Within DFT-r2SCAN, TlSr2NdCu2O7 (Pmm2, no. 25) is found to have a me* of 1.00 mₑ.
Within r2SCANh, orthorhombic cadmium orthostannate is found to have a high-frequency dielectric constant ε∞ of 4.39, a min ω_opt(Γ) of 78 cm^-1 and a top of the phonon spectrum at Γ with the LO–TO correction applied of 628 cm^-1.